First-principles data

When cubic CsSnCl3 (Pm-3m) is calculated with HSEsol, the unit cell volume is 168.2 Å³ and the number of atoms in the cell is 5.
We ran r2SCAN+U on triclinic KFeSi$_{2}$O$_{6}$ (P1) and found that its conventional cell volume is 307.8 Å³ and its number of atoms in the cell is 20.
We ran r2SCAN on triclinic K$_{2}$CuCr$_{2}$O$_{8}$·2H$_{2}$O (P$\bar{1}$) and found that its cell volume V (Z = 1) is 230.1 Å³.
We ran r2SCAN+rVV10 on orthorhombic BaCuBr$_{3}$ (Pnma) and found that its unit cell volume is 574.8 Å³ and its number of formula units Z is 4.
When Ga6AlP4As3 (R3m) is calculated with PBEsol, the unit-cell volume (hexagonal axes) is 891.2 Å³ and the number of formula units Z is 3.
When gamma-Bi$_{2}$Sn$_{2}$O$_{7}$ is calculated with PBE, the cell volume V (Z = 8) is 1242 Å³ and the volume per atom is 14.12 Å³.
We ran PET-OMat-S (machine-learned potential) on cubic SrTiO$_{3}$ and found that its conventional cell volume (5 atoms) is 61.29 Å³.
When rhombohedral LiSnAs (R$\bar{3}$m) is calculated with LDA, the cell volume (hexagonal axes, Z = 6) is 379.4 Å³ and the volume per atom is 21.08 Å³.
When monoclinic CrMoO$_{6}$ (P2$_{1}$/c) is calculated with r2SCAN, the unit-cell volume (Z = 4) is 483.8 Å³.
When rhombohedral Cu$_{3}$Co$_{3}$O$_{8}$ (R$\bar{3}$m) is calculated with SevenNet-0 (machine-learned potential), the unit cell volume (hexagonal axes) is 429.4 Å³ and the number of formula units Z is 3.
When AgHg2GaSe3S (Cm) is calculated with PBEsol, the volume of the unit cell (Z = 2) is 409.4 Å³.
We ran PBEsol on monoclinic CuAlW$_{2}$O$_{8}$ (C2/c) and found that its cell volume (48 atoms) is 498.3 Å³ and its volume per atom is 10.38 Å³.
We ran r2SCAN on cubic RbW$_{2}$O$_{6}$ (Fd$\bar{3}$m) and found that its unit-cell volume is 1093 Å³ and its number of atoms in the cell is 72.
When tetragonal La$_{2}$Fe$_{3}$Sn$_{5}$ (I$\bar{4}$2m) is calculated with r2SCAN, the unit cell volume is 905.2 Å³ and the number of formula units Z is 4.
We ran rev-vdW-DF2 on trigonal TiZr$_{2}$SSe$_{5}$ (P3m1) and found that its unit-cell volume is 211.3 Å³ and its number of atoms in the cell is 9.
We ran PET-MAD-S 1.6 (machine-learned potential) on In5AsSb4 (I-4m2) and found that its cell volume V (20 atoms) is 671.2 Å³.